{"compound": "Sn2Pd2NbY", "space_group": "No. 31", "system": "p-type carriers", "method": "HSE06 + spin-orbit coupling", "Seebeck coefficient at room temperature and a carrier concentration of 1e+18 cm⁻³ [uV/K]": 511, "Seebeck coefficient at room temperature and a carrier concentration of 1e+19 cm⁻³ [uV/K]": 317, "Seebeck coefficient at room temperature and a carrier concentration of 1e+20 cm⁻³ [uV/K]": 158, "Seebeck coefficient at room temperature and a carrier concentration of 1e+21 cm⁻³ [uV/K]": 70}
{"compound": "ilmenite-type ZnGeO3", "space_group": "R-3", "system": "electrons", "method": "r2SCAN + spin-orbit coupling", "Seebeck coefficient at room temperature and a carrier concentration of 1e+18 cm⁻³ [uV/K]": -321, "Seebeck coefficient at room temperature and a carrier concentration of 1e+19 cm⁻³ [uV/K]": -142, "Seebeck coefficient at room temperature and a carrier concentration of 1e+20 cm⁻³ [uV/K]": -38}